orthorhombic BaSrTiMnO6 [Pmmm, #47] was studied in PBE (remark: another spin order may be lower), where its total magnetic moment equals 3.0 μB/formula unit.
trigonal TlInS2 [P3121, #152] was studied in r2SCANh, where its total magnetic moment per formula unit equals 0.00 μB.
monoclinic K2Pd2NpS4 [C2/m, #12] was studied in r2SCAN, where its net moment per formula unit equals 0.00 μB.
Within r2SCAN, cubic CdClF [P213, #198] is found to have a total spin moment of 0.00 μB per formula unit.
Within r2SCAN, triclinic CaPd4Ti2O13 [P-1, #2] is found to have a total spin moment of 0.00 μB per formula unit.
monoclinic NbCu2Au15In2 [C2/m, #12] was studied in HSE06, where its magnetic moment equals 0.00 μB per formula unit.
Within r2SCAN, orthorhombic CuFeSeS [C222, #21] is found to have a magnetic moment per formula unit of 0.00 μB.
orthorhombic KNaHg2Cl6 [Pmn21, #31] was studied in r2SCAN+rVV10, where its magnetic moment equals 0.00 μB per formula unit.
rhombohedral TiVMo2O6 [R3, #146] was studied in r2SCAN (remark: doubtful; other calculations of this phase find no net moment), where its total spin moment equals 1.0 μB/formula unit.
tetragonal CaLa2Se4 [I-42d, #122] was studied in r2SCAN+rVV10, where its total magnetic moment per formula unit equals 0.00 μB.
Within PBEsol, tetragonal RuNi5Sn2 [I4/mmm, #139] (remark: another spin order may be lower) is found to have a total magnetization per formula unit of 1.33 μB.
MgMn3S4 [P-4m2] was studied in HSE06, where its net moment equals 0.00 μB/formula unit.
Within r2SCAN+rVV10, La6PtBr10 [P-1] is found to have a magnetic moment of 0.00 μB per formula unit.
Zr2TlC MAX phase was studied in r2SCAN, where its total spin moment per formula unit equals 0.00 μB.
Within r2SCAN+U, orthorhombic CrOCl2 [Immm, #71] (remark: the magnetic order is undecided) is found to have a magnetic moment of 2.0 μB per formula unit.
orthorhombic CuMnO3F [Imma, #74] was studied in r2SCAN, where its total magnetization per formula unit equals 0.00 μB.
Within WC, rhombohedral CsCrSe2 [R-3m, #166] (remark: other calculations of this phase find no net moment) is found to have a total magnetic moment of 3.0 μB per formula unit.
Within r2SCAN, Sr2Al3Ge [Cm] is found to have a net magnetic moment of 0.00 μB/formula unit.
trigonal VTi2S3Se3 [P3m1, #156] was studied in PBEsol (remark: another spin order may be lower), where its total magnetic moment equals 0.83 μB per formula unit.
orthorhombic Ir4CoCu4Al7 [Cmm2, #35] was studied in r2SCAN (remark: another spin order may be lower), where its net magnetic moment equals 3.11 μB/formula unit.
cubic VMo2Re [F-43m, #216] was studied in r2SCAN, where its net magnetic moment equals 0.00 μB per formula unit.
rhombohedral Lu2Te3 [R-3m, #166] was studied in r2SCAN+rVV10, where its total spin moment per formula unit equals 0.00 μB.
Within r2SCAN+rVV10, hexagonal CrPt3 [P63/mmc, #194] (remark: other calculations of this phase find no net moment) is found to have a magnetic moment of 3.13 μB/formula unit.
Within r2SCAN, orthorhombic Ti2NiCu [Pmm2, #25] is found to have a magnetic moment of 0.00 μB per formula unit.